DFT results

r2SCAN+U gives Sr₃La₂Co₄FeO₁₅ (P1) a density of 6.27 g/cm³.
HSE06 predicts that AgCuMgSiS4 (I-4) has a density of 3.609 g/cm³, a mean distance to the nearest neighbour of 2.253 Å, a lattice constant a of 5.471 Å, a lattice constant c of 10.82 Å and a mean distance from the Mg site to its 4 nearest neighbours of 2.483 Å.